Ni<sub>5</sub>Nb (space group C2/m)
functional: GAM
volume of the unit cell (12 atoms): 143.5 Å³

La7In (space group Fm-3m)
functional: r2SCAN
volume of the unit cell: 1092 Å³
number of formula units Z: 4

IrSb<sub>2</sub> (space group P-1)
functional: r2SCAN+D4
unit cell volume (Z = 4): 281.5 Å³

AlRuTaTi (space group Pmmm)
functional: PET-MAD-S 1.6 (machine-learned potential)
remark: doubtful: it relaxed to a cell whose proportions differ from the given one's by over 8%
unit cell volume (4 atoms): 61.37 Å³

ZnSiN<sub>2</sub> (space group R3m)
functional: PBE
volume of the conventional unit cell (hexagonal axes): 129.4 Å³
number of atoms in the cell: 12
volume per atom: 10.78 Å³

Li2ZnGa (space group P63/mmc)
functional: r2SCAN+rVV10
unit cell volume: 132.4 Å³
number of atoms in the cell: 8

ordered Mg<sub>0.5</sub>Cd<sub>0.5</sub>Se (space group Cm)
functional: LDA
conventional cell volume: 418.8 Å³
number of atoms in the cell: 16
volume per atom: 26.18 Å³

MoW<sub>3</sub>S<sub>4</sub>Te<sub>2</sub>Se<sub>2</sub> (space group Pm)
functional: r2SCAN+D3(BJ)
unit cell volume: 245.5 Å³
number of formula units Z: 1

Cd<sub>3</sub>Se<sub>2</sub>Te (space group Immm)
functional: PBE
volume of the conventional unit cell (12 atoms): 302.1 Å³
volume per atom: 25.17 Å³

NbZrCSi (space group R3m)
functional: PET-OMat-S (machine-learned potential)
conventional cell volume (hexagonal axes, 12 atoms): 183.6 Å³

wurtzite InAs (space group P6<sub>3</sub>mc)
functional: r2SCAN
unit cell volume (Z = 2): 114.0 Å³

InNi<sub>2</sub>Nd<sub>2</sub> (space group I4<sub>1</sub>/amd)
functional: r2SCAN
unit-cell volume (20 atoms): 440.4 Å³
volume per atom: 22.02 Å³

NbW<sub>2</sub>Ta<sub>3</sub> (space group Cmm2)
functional: TM
unit cell volume: 205.4 Å³
number of formula units Z: 2

half-Heusler ScNiBi (space group F-43m)
functional: CHGNet 0.3.0 (machine-learned potential)
cell volume: 246.0 Å³
number of atoms in the cell: 12

CuKRb<sub>2</sub>F<sub>6</sub> (space group I4/m)
functional: r2SCAN
volume of the conventional unit cell: 335.4 Å³
number of formula units Z: 2

KTlPdCl3Br (space group Pm)
functional: LC-ωPBE+SOC
unit cell volume: 223.4 Å³
number of atoms in the cell: 7

AlRbSe<sub>2</sub> (space group C2/c)
functional: r2SCAN+rVV10
volume of the unit cell (16 atoms): 491.8 Å³

Cu3Au-type PbPt<sub>3</sub>
functional: HSE06
conventional cell volume: 67.84 Å³
number of atoms in the cell: 4

ordered Zr<sub>0.5</sub>Ti<sub>0.5</sub>Si<sub>2</sub> (space group Pmmn)
functional: PET-OMat-S (machine-learned potential)
unit cell volume: 187.4 Å³
number of atoms in the cell: 12
volume per atom: 15.62 Å³

Ti<sub>2</sub>CBi (space group P6<sub>3</sub>/mmc)
functional: r2SCAN+rVV10
unit cell volume: 126.0 Å³
number of atoms in the cell: 8

ZrTiSe4 (space group P2/m)
functional: rev-vdW-DF2
cell volume: 139.7 Å³
number of atoms in the cell: 6

rock-salt ZrSe
functional: MACE-MPA-0 (machine-learned potential)
unit-cell volume: 164.7 Å³
number of formula units Z: 4

Zn<sub>7</sub>Ru<sub>4</sub>Y<sub>3</sub> (space group Immm)
functional: r2SCAN
cell volume V: 489.4 Å³
number of atoms in the cell: 28

SrSb<sub>2</sub> (space group P2<sub>1</sub>/m)
functional: vdW-DF-cx
unit cell volume: 188.2 Å³
number of formula units Z: 2